| crystal | symmetry | case | method | lattice thermal conductivity along the c axis at 300 K (BTE, HSE06) [W m⁻¹ K⁻¹] |
|---|---|---|---|---|
| ilmenite-type NaNbO3 | R-3 | temperature: 300 | HSE06 | 2.57 |
| chalcopyrite AgAlS2 | I-42d | temperature: 300 | HSE06 | 1.37 |
| BeB2O4 | R-3 | temperature: 300 | HSE06 | 132.98 |